Simulation summary

With DFT (PBEsol), we obtain for FeCaPb₂O₄ (Pmmm, No. 47) a unit cell volume (Z = 1) of 122.3 Å³.
Calculations on SnBa₂SbO₆ (R3m, No. 160) with r2SCAN+rVV10 yield a unit-cell volume (hexagonal axes) of 874.8 Å³ and a number of formula units Z of 6.
With DFT (r2SCAN), we obtain for Nb₂LaK₂O₇ (I4/mmm, No. 139) a unit-cell volume of 347.8 Å³ and a number of formula units Z of 2.
Calculations on PtFeCaSi₂ (I-4m2, No. 119) with MACE-MPA-0 (machine-learned potential) yield a conventional cell volume of 164.8 Å³, a number of formula units Z of 2 and a volume per atom of 16.48 Å³.
With DFT (r2SCAN), we obtain for PbRhTiLi (F-43m, No. 216) a unit cell volume of 257.2 Å³, a number of atoms in the cell of 16 and a volume per atom of 16.07 Å³.
With DFT (r2SCAN), we obtain for NbWCSi (Pmm2) a unit cell volume of 54.64 Å³ and a number of atoms in the cell of 4.
Calculations on IrO2H (R-3m) with DFT (r2SCAN) yield a cell volume V (hexagonal axes, 12 atoms) of 112.9 Å³.
With OFR2, we obtain for Hg₂MgSe₃ (P6₃mc, No. 186) a volume of the conventional unit cell of 336.0 Å³ and a number of atoms in the cell of 12.
With DFT (r2SCAN), we obtain for epsilon-FeSi (P213) a cell volume of 85.45 Å³ and a number of atoms in the cell of 8.
With MACE-MPA-0 (machine-learned potential), we obtain for ordered Ge₀.₂₅Si₀.₇₅O₂ (P3m1, No. 156) a unit cell volume of 218.8 Å³, a number of atoms in the cell of 12 and a volume per atom of 18.23 Å³.
Calculations on Ni₂NbMg (P4/mmm, No. 123) with DFT (LDA) yield a unit cell volume of 52.64 Å³, a number of atoms in the cell of 4 and a volume per atom of 13.16 Å³.
Calculations on Na2Si2O5 (P21) with DFT (r2SCAN) yield a cell volume V of 244.8 Å³, a number of formula units Z of 2 and a volume per atom of 13.60 Å³.
With DFT (PBEsol), we obtain for NbP (I4₁md, No. 109) a unit cell volume (Z = 4) of 124.3 Å³.
Calculations on KV2O4(IO3)3 (Ima2) with PBE+U yield a unit cell volume of 1216 Å³ and a number of atoms in the cell of 76.
With DFT (PBEsol), we obtain for GaIn₄As₃P₂ (Imm2, No. 44) a unit cell volume of 418.5 Å³, a number of formula units Z of 2 and a volume per atom of 20.92 Å³.
Calculations on BaB₆ (Pm-3m, No. 221) with DFT (r2SCAN) yield a unit cell volume (Z = 1) of 77.81 Å³ and a volume per atom of 11.12 Å³.